1. In₂₃C₄₀F₃₇ (space group P1̄, triclinic): r2SCAN+rVV10 total spin moment 0.00 μB/formula unit
2. HfZrV₂S₈ (space group P1, triclinic): GGA-PBEsol (remark: another spin order may be lower) total spin moment 2.00 μB/formula unit
3. La3FeInS7 (space group P63): r²SCAN (remark: the magnetic order is undecided) total spin moment 0.00 μB/formula unit
4. CsBiF₆ (caesium hexafluorobismuthate) (space group R3̄, rhombohedral): PBE0 total spin moment 0.00 μB/formula unit
5. CuTiF6 (space group Fm-3m): GGA-PBEsol (remark: another spin order may be lower) total spin moment 1.00 μB/formula unit
6. MgHgTe₂ (space group R3m, rhombohedral): r2SCAN+rVV10 total spin moment 0.00 μB/formula unit
7. SnO (tin(II) oxide) (space group Pca2₁, orthorhombic): r2SCAN+rVV10 total spin moment 0.00 μB/formula unit
8. KNaTiF6 (space group F-43m): r²SCAN total spin moment 0.00 μB/formula unit
9. BaLaSe₂ (space group R3̄m, rhombohedral): GGA-PBEsol total spin moment 0.00 μB/formula unit
10. LuFeNiB₂C (space group I4̄m2, tetragonal): SCAN (remark: another spin order may be lower) total spin moment 1.24 μB/formula unit
11. BiAs (space group Pnma): r2SCAN+rVV10 total spin moment 0.00 μB/formula unit
12. Er₄Hf₃O₁₂ (space group P1̄, triclinic): r²SCAN (remark: 4f moments left out) total spin moment 0.00 μB/formula unit
13. CdTe₂ (space group Pnnm, orthorhombic): r2SCAN+rVV10 total spin moment 0.00 μB/formula unit
14. RbMg6AlGe3O13(OH)F (space group P-1): r²SCAN total spin moment 0.00 μB/formula unit
15. SrPd₈Cu₄ (space group I4/mmm, tetragonal): r²SCAN total spin moment 0.00 μB/formula unit
16. La₂VO₅ (space group Pnma, orthorhombic): r2SCAN+U (remark: the magnetic order is undecided) total spin moment 0.00 μB/formula unit
17. NaTaB3 (space group R-3m): r²SCAN total spin moment 0.00 μB/formula unit
18. B₈Se₁₂S₃I₆ (space group P6₃/m, hexagonal): r2SCAN+rVV10 total spin moment 0.00 μB/formula unit
19. Ba4PdIn3 (space group Pmm2): r²SCAN total spin moment 0.74 μB/formula unit
20. L12 tantalum trialuminide: r²SCAN total spin moment 0.00 μB/formula unit
21. SrRuGe (space group P4/nmm): r²SCAN total spin moment 0.00 μB/formula unit
22. Si3(BO3)4 (space group I-43d): HSE total spin moment 0.00 μB/formula unit
23. KCuPaTe₃ (space group Cmcm, orthorhombic): r2SCAN+rVV10 total spin moment 0.00 μB/formula unit
24. Ca2CuO3 (space group Immm): r2SCAN+U+rVV10 total spin moment 0.00 μB/formula unit